Computed values

silicon carbide in P3m1, B_C, site 1b at 1/3 2/3 0.35 / HSE06 / (0/+) defect level above the top of the valence band: 0.02 eV / donor ionization energy (0/+): 2.62 eV / acceptor ionization energy (−/0): 0.72 eV / (−/0) defect level below the bottom of the conduction band: 1.92 eV [experiment: SiC (4H, P63mc): defect level above the valence band = 647 meV (for B, acceptor, photoluminescence); SiC (phase not stated): defect level above the valence band = 0.7 eV (for B, acceptor, optical activation energy, approximate)]
Sn2P2Se6 in P21/c, interstitial H / HSE06 (remark: further charges may be stable) / (−/+) defect level above the top of the valence band: 1.06 eV / (−/+) defect level below the bottom of the conduction band: 0.65 eV
MgHf2O5 in Cmcm, Al on Hf's site / r²SCAN with HSE06 band edges (remark: further charges may be stable) / (−/+) defect level above the top of the valence band: 1.53 eV / (−/+) defect level below the bottom of the conduction band: 4.92 eV
BN in F-43m, Mg on B's site next to a vacancy of B / HSE06 (remark: Mg_B–v_B(0) can rearrange into a lower defect; Mg_B–v_B can rearrange into a lower defect) / acceptor ionization energy (−/0): 1.79 eV / (−/0) defect level below the bottom of the conduction band: 4.00 eV
AgCd2AlTe4 (silver cadmium aluminum telluride) in I-42m, N_Te / r²SCAN+rVV10 with HSE06 band edges / acceptor ionization energy (−/0): 0.06 eV / (−/0) defect level below the bottom of the conduction band: 1.77 eV
ordered Hf0.5Zr0.5O2 in Pc, (Y_Hf–La_Zr) defect complex, an ordered alloy / HSE06 (remark: the host may rearrange around La_Zr–Y_Hf(+2); the host may rearrange around La_Zr–Y_Hf(+1)) / (+/2+) defect level above the top of the valence band: 0.47 eV / (+/2+) defect level below the bottom of the conduction band: 5.12 eV
MgGeN2 in Cm, interstitial Ge / HSE06 (remark: further charges may be stable) / (0/+) defect level above the top of the valence band: 1.69 eV / donor ionization energy (0/+): 1.07 eV
monoclinic zirconium dioxide, (Si_Zr–N_O) defect complex / PBE0 (remark: N_O–Si_Zr(+5) can rearrange into a lower defect; N_O–Si_Zr(+5) may not be converged; N_O–Si_Zr(+4) has rearranged away from the named sites) / (4+/5+) defect level above the top of the valence band: 1.01 eV
CaMgP2O7 in P-1, Li on Mg's site / HSE06 (remark: further charges may be stable) / acceptor ionization energy (−/0): 0.77 eV / (−/0) defect level below the bottom of the conduction band: 6.45 eV
Li4UO5 (lithium uranium oxide) in I4/m, V_U / r²SCAN with HSE06 band edges / (0/+) defect level above the top of the valence band: 1.57 eV / donor ionization energy (0/+): 2.46 eV / acceptor ionization energy (−/0): 1.89 eV / (−/0) defect level below the bottom of the conduction band: 2.14 eV
a-GeO (atomic ratio Ge:O = 33.3:66.7), Nb_Ge, mean over sites / HSE06 (remark: this method failed its lab check; a learned potential made the glass; often metastable) / acceptor ionization energy (−/0): 4.76 eV / (−/0) defect level below the bottom of the conduction band: 0.47 eV
Zn2Sn2As3N in C2, Al_Sn / r²SCAN with HSE06 band edges / acceptor ionization energy (−/0): 0.01 eV / (−/0) defect level below the bottom of the conduction band: 0.27 eV
a-SiNO (atomic ratio Si:N:O = 36.4:18.2:45.5), holes trapped by the film itself, mean over sites / HSE06 (remark: this method failed its lab check in oxides; a learned potential made the glass; HSE06 spreads holes too much in silica; often metastable) / (+/2+) defect level above the top of the valence band: -1.06 eV / (+/2+) defect level below the bottom of the conduction band: 6.43 eV / (0/2+) defect level above the top of the valence band: -0.38 eV / (0/2+) defect level below the bottom of the conduction band: 5.74 eV
a-AlN (atomic ratio Al:N = 50:50), Fe_Al, mean over sites / HSE06 (remark: this method failed its lab check in oxides; a learned potential made the glass; often metastable) / (2−/−) defect level above the top of the valence band: 3.69 eV / (2−/−) defect level below the bottom of the conduction band: -0.17 eV
MgO in Fm-3m, Li on Mg's site next to a vacancy of Mg / PBE0 (remark: the host may rearrange around Li_Mg–v_Mg(+1)) / (0/+) defect level above the top of the valence band: 0.65 eV
Hf2ON2 in P1, V_N, site 1a at 0.74 0.49 0.95 / HSE06 / (2+/3+) defect level above the top of the valence band: 1.54 eV / (2+/3+) defect level below the bottom of the conduction band: 1.61 eV / (+/2+) defect level above the top of the valence band: 1.94 eV / (+/2+) defect level below the bottom of the conduction band: 1.21 eV / (0/+) defect level above the top of the valence band: 3.07 eV / donor ionization energy (0/+): 0.09 eV